DFT results

Compound & Symmetry & System & Functional & Remark & Result \\
\hline
Cu2 Ge1 Hg1 Se2 Te2 & No. 5 & interstitial H atom (H$_\text{i}$), in the growth that favours it most & r²SCAN+rVV10 with HSE06 band edges & - & formation energy at the VBM for charge state +1 1.27 eV; formation energy at the VBM for charge state 0 1.69 eV; formation energy at the VBM for charge state -1 2.53 eV \\
Bi6 O20 P4 Sr1 & No. 2 & bismuth–strontium anti-site defect pair, charge: 0 & r2SCAN & - & defect formation energy E$_{form}$ of a closely spaced antisite pair 0.26 eV \\
Hf2 Pt1 S5 & No. 164 & - & r²SCAN+rVV10 & - & net magnetization 0.00 Bohr magnetons per atom \\
Cs2TcIBr5 & I4mm & - & r²SCAN+rVV10 & - & separation of the two highest valence bands in the VBM spin channel 0.00 eV \\
Cl5 Pd1 & No. 2 & - & r²SCAN+rVV10 shifted to the HSE06 gap & - & theoretical blueshift of the absorption onset from the bandgap 0.22 eV; threshold energy for direct absorption of 10 per micrometer 1.96 eV; linear absorption coefficient (direct transitions, 589 nm) 26 per μm; photovoltaic efficiency limit of a 0.5 μm film from direct optical transitions 22.4 % \\
Cd1 Mg1 Te4 Zn2 & No. 6 & - & PBEsol & - & compression modulus 43 GPa \\
Be3Cd2Zn2Te7 & R3m & - & PBEsol & - & frequency of the lowest Γ-point optical mode (negative values denote imaginary frequencies) 22.24 1/cm \\
Au1 Cu1 In1 Ti1 & No. 216 & - & r2SCAN & - & ΔE$_{f}$ -0.23 eV/atom \\
Ca2FeAlO5 & Ima2 & - & r²SCAN+U & - & electron band mass 26.00 m₀ \\
Eu1 Tl3 & No. 221 & - & r2SCAN & - & reflectivity for light of wavelength 450 nm 71 %; reflectivity for light of wavelength 550 nm 79 %; reflectivity for light of wavelength 633 nm 81 %; reflectivity for light of wavelength 650 nm 81 % \\
rutile GeO2 & P42/mnm & vacancy of Ge next to a vacancy of O & HSE06 & v_Ge–v_O can rearrange into a lower defect; v_Ge(0) can rearrange into a lower defect; the host may rearrange around v_Ge(0); v_Ge can rearrange into a lower defect & pair binding energy (positive if bound) for neutral pair from neutral constituents 5.11 eV \\
Cu1 F6 Tc1 & No. 148 & - & PET-MAD-S 1.6 (machine-learned potential) & - & compression modulus 35 GPa \\
LuVO$_{4}$ (100) [I4$_{1}$/amd]/HfS$_{2}$ (0001) [P$\bar{3}$m1] junction & - & - & r²SCAN+rVV10 & - & work of separation (WoS) 0.34 J/m²; shortest distance across the interface 2.92 Å; interface dipole potential 0.33 eV \\
Al1 As2 Ga3 P2 & No. 156 & +1.6% uniaxial strain along [1-100] & r2SCAN & - & theoretical band gap 1.29 eV \\
Cu(C$_{3}$H$_{4}$O$_{3}$N)$_{2}$·2H$_{2}$O & No. 2 & - & HSE06 & - & maximum absolute site-projected moment within Cu spheres 0.76 Bohr magnetons \\
La6MoO12 & R-3 & - & r2SCAN & - & density 6.13 g/cm3; decomposition energy (negative if stable) 8 meV atom⁻¹; cohesive energy (E$_{coh}$) 6.77 eV/atom \\